Task: estimate the DFT-r2SCAN result for B2 CuPd.
Answer: unit cell volume (2 atoms) 26.56 Å³ and volume per atom 13.28 Å³

Task: estimate the r2SCAN+rVV10 result for Sc3TlO (Pm-3m).
Answer: unit cell volume (Z = 1) 86.30 Å³

Task: estimate the GFN1-xTB (tight binding) result for ordered PbS0.25Se0.5Te0.25 (No. 25) (remark: doubtful: it relaxed to a cell whose proportions differ from the given one's by over 8%).
Answer: unit cell volume (8 atoms) 218.7 Å³

Task: estimate the DFT-HSE06 result for ordered Hg0.4Mg0.6S0.8Se0.2 (No. 119).
Answer: unit cell volume 492.7 Å³ and number of atoms in the cell 20

Task: estimate the DFT-r2SCAN result for Ho2O3 (C2/m).
Answer: unit cell volume (Z = 6) 403.5 Å³

Task: estimate the HISS result for WCo2Ni (No. 139).
Answer: unit cell volume 88.75 Å³ and number of formula units Z 2

Task: estimate the DFT-r2SCAN result for L11 NiCu (R-3m).
Answer: unit cell volume (hexagonal axes) 65.28 Å³, number of atoms in the cell 6 and volume per atom 10.88 Å³

Q: What does r2SCAN+rVV10 give for TlNdO2 (Fd-3m)?
A: The unit cell volume (64 atoms) is 1149 Å³.

Task: estimate the SevenNet-0 (machine-learned potential) result for Ir2NiCuAl8 (C222).
Answer: unit cell volume 369.0 Å³, number of atoms in the cell 24 and volume per atom 15.37 Å³

Task: estimate the DFT-PBEsol result for Hf2TiVO8 (No. 35).
Answer: unit cell volume (24 atoms) 268.2 Å³

Task: estimate the DFT-PBE result for SrPbIr2O6 (No. 31).
Answer: unit cell volume (20 atoms) 254.1 Å³

Task: estimate the DFT-r2SCAN result for Ba3IrO5 (Immm).
Answer: unit cell volume 299.9 Å³ and number of formula units Z 2

Q: What does DFT-HSE06 give for Cu2CdSnSe3Te (No. 8)?
A: The unit cell volume is 418.7 Å³ and the number of atoms in the cell is 16.

Task: estimate the PBE+U result for RbMgCoF6 (Imma).
Answer: unit cell volume 549.7 Å³ and number of atoms in the cell 36

Task: estimate the DFT-r2SCAN result for CoIr5 (No. 12).
Answer: unit cell volume 165.2 Å³ and number of atoms in the cell 12

Q: What does HSEsol give for delafossite PdCrO2?
A: The unit cell volume (hexagonal axes) is 130.1 Å³, the number of atoms in the cell is 12 and the volume per atom is 10.84 Å³.

Q: What does DFT-r2SCAN give for Mg2Zr2Zn15 (No. 166)?
A: The unit cell volume (hexagonal axes, 57 atoms) is 868.7 Å³ and the volume per atom is 15.24 Å³.

Q: What does DFT-PBEsol give for CrFeCo4Ge2 (No. 166)?
A: The unit cell volume (hexagonal axes) is 272.3 Å³, the number of atoms in the cell is 24 and the volume per atom is 11.35 Å³.

Task: estimate the DFT-PBEsol result for CdZn5O6 (Cm).
Answer: unit cell volume 300.2 Å³, number of formula units Z 2 and volume per atom 12.51 Å³

Task: estimate the DFT-r2SCAN result for Si-III.
Answer: unit cell volume (16 atoms) 293.4 Å³ and volume per atom 18.34 Å³

Q: What does HSEsol give for Cs12Pb11GeBr24Cl12 (No. 8)?
A: The unit cell volume is 4307 Å³ and the number of atoms in the cell is 120.

Q: What does r2SCAN+rVV10 give for LiIn4P3TeS (R3m)?
A: The unit cell volume (hexagonal axes, Z = 3) is 783.9 Å³ and the volume per atom is 26.13 Å³.

Q: What does DFT-r2SCAN give for Nb5Co3 (Cmmm)?
A: The unit cell volume is 247.0 Å³ and the number of formula units Z is 2.

Task: estimate the r2SCAN+rVV10 result for Cs2VF6 (No. 186).
Answer: unit cell volume 330.1 Å³, number of formula units Z 2 and volume per atom 18.34 Å³

Q: What does DFT-r2SCAN give for V4ZnC2S (No. 187)?
A: The unit cell volume (Z = 1) is 92.24 Å³.

Q: What does PET-OMat-S (machine-learned potential) give for PdMn (No. 123) (remark: doubtful: it relaxed to a cell whose proportions differ from the given one's by over 8%)?
A: The unit cell volume (Z = 1) is 30.36 Å³.

Q: What does DFT (LDA) give for NbIrCoAl (No. 216)?
A: The unit cell volume (Z = 4) is 219.5 Å³.

Task: estimate the DFT-HSE06 result for Y6Co4NiPd (No. 139).
Answer: unit cell volume (Z = 2) 493.1 Å³

Q: What does MACE-MPA-0+D3(BJ) (machine-learned potential) give for Mg2LiAlSe4 (No. 121)?
A: The unit cell volume (Z = 2) is 388.6 Å³.

Q: What does TPSS give for Hg2Sn2S3Te (No. 99)?
A: The unit cell volume is 202.9 Å³ and the number of formula units Z is 1.

Task: estimate the SOGGA result for RaBaSe2 (No. 166).
Answer: unit cell volume (hexagonal axes) 436.3 Å³, number of atoms in the cell 12 and volume per atom 36.36 Å³

Task: estimate the DFT-PBEsol result for CaMnSSe (No. 8).
Answer: unit cell volume 164.6 Å³ and number of atoms in the cell 8